First-principles data

PET-MAD-S 1.6 (machine-learned potential) run on RbZn2I5 [C2] finished: volume of the conventional unit cell = 658.6 Å³, number of formula units Z = 2
r2SCAN run on hexagonal Mo4InGeC2 [P-6m2] finished: unit-cell volume (Z = 1) = 111.8 Å³, volume per atom = 13.97 Å³
r2SCAN run on orthorhombic Ba2ScNbO6 [Pmm2] finished: unit cell volume (10 atoms) = 141.7 Å³, volume per atom = 14.17 Å³
r²SCAN+rVV10 run on monoclinic ZnBiSb [C2/m] finished: cell volume (Z = 4) = 353.9 Å³, volume per atom = 29.49 Å³
r2SCAN run on monoclinic HfZrNb2S8 [C2/m] finished: conventional cell volume (24 atoms) = 518.1 Å³
PET-OMat-S (machine-learned potential) run on orthorhombic MnVO4 [Cmmm] finished: unit cell volume = 120.5 Å³, number of formula units Z = 2
SevenNet-0 (machine-learned potential) run on monoclinic MgSnPAs [Cc] finished: volume of the conventional unit cell (16 atoms) = 430.0 Å³
rVV10 run on ZrPt2S6 [C2/m] finished: unit cell volume (18 atoms) = 370.4 Å³
r²SCAN+rVV10 run on orthorhombic Li4TiO4 [Cmcm] finished: unit cell volume = 351.7 Å³, number of atoms in the cell = 36
r²SCAN+rVV10 run on monoclinic C4H8Br2O2Zn [P2_1/c] finished: unit cell volume (68 atoms) = 805.1 Å³, volume per atom = 11.84 Å³
PBE run on trigonal ZnSiN2 [P3m1] finished: unit cell volume (Z = 1) = 43.15 Å³
LDA run on monoclinic ScHf5N6 [C2/m] finished: unit cell volume = 265.9 Å³, number of atoms in the cell = 24, volume per atom = 11.08 Å³